DFT results

| formula | space group | method | result |
|---|---|---|---|
| Ru2As3N | Pm | DFT (LDA) | unit cell volume (6 atoms) 87.67 Å³ |
| Ag2TeI4 | I4/m | DFT-HSE06 | unit cell volume (14 atoms) 556.8 Å³ |
| RbRh4O8 | C2/m | DFT-r2SCAN | unit cell volume (Z = 2) 311.5 Å³ |
| Sc4YN5 | R-3m | PET-OMAD-S (machine-learned potential) | unit cell volume (hexagonal axes) 352.5 Å³; number of atoms in the cell 30 |
| RbGeH | P2_1/m | DFT-r2SCAN | unit cell volume (6 atoms) 153.2 Å³ |
| Na3YV2O8 | P-3m1 | PBE+U | unit cell volume 213.2 Å³; number of formula units Z 1; volume per atom 15.23 Å³ |
| KLiTlSb | R3m | DFT-r2SCAN | unit cell volume (hexagonal axes, 12 atoms) 389.1 Å³; volume per atom 32.43 Å³ |
| Ba2ZrTiS6 | P-3m1 | DFT-PBEsol | unit cell volume (10 atoms) 233.6 Å³ |
| NaLiTa2O6 | R32 | SevenNet-l3i5 (machine-learned potential) | unit cell volume (hexagonal axes) 348.8 Å³; number of formula units Z 3; volume per atom 11.63 Å³ |
| BaCu2InS4 | I-42m | PET-OMAD-S (machine-learned potential) | unit cell volume 345.4 Å³; number of formula units Z 2; volume per atom 21.59 Å³ |
| Ga5P3As2 | R3m | DFT-PBEsol | unit cell volume (hexagonal axes, 30 atoms) 632.5 Å³ |
| CuAu-ordered Ga2AsP | - | rSCAN | unit cell volume 86.74 Å³; number of formula units Z 1 |
| AgInSn | R3m | DFT-r2SCAN | unit cell volume (hexagonal axes) 211.0 Å³; number of atoms in the cell 9 |
| Hf2In3CCl2 | P-3m1 | r2SCAN+rVV10 | unit cell volume 344.3 Å³; number of atoms in the cell 16 |
| cubic perovskite caesium calcium fluoride | - | DFT-PBEsol | unit cell volume (5 atoms) 90.72 Å³; volume per atom 18.14 Å³ |
| Ba3Pd2Zn9 | Immm | DFT-r2SCAN | unit cell volume 626.9 Å³; number of atoms in the cell 28 |